compound	symmetry	method	result
CsCuUTeS2	Cmcm	r²SCAN+rVV10	unit-cell volume 735.1 Å³; number of atoms in the cell 24; volume per atom 30.63 Å³
In₆PAs₅	P3m1, trigonal	PBEsol	unit-cell volume 332.7 Å³; number of atoms in the cell 12
Zr₂Co intermetallic	I4/mcm, tetragonal	HSE06	unit-cell volume (Z = 4) 231.7 Å³; volume per atom 19.31 Å³
Sc2NiAs	Amm2	r2SCAN	unit-cell volume (8 atoms) 141.2 Å³; volume per atom 17.65 Å³
Mg₁₄HfSn intermetallic	Amm2, orthorhombic	MACE-MPA-0 (machine-learned potential)	unit-cell volume 720.0 Å³; number of atoms in the cell 32
Ba2CoAuN	P4/mmm	r2SCAN	unit-cell volume (Z = 1) 116.8 Å³
SnSi5	P-3m1	r2SCAN	unit-cell volume (Z = 2) 264.5 Å³
Ca₂Al₃GaSe₈ (calcium aluminum gallium selenide)	Pm, monoclinic	N12	unit-cell volume 343.2 Å³; number of formula units Z 1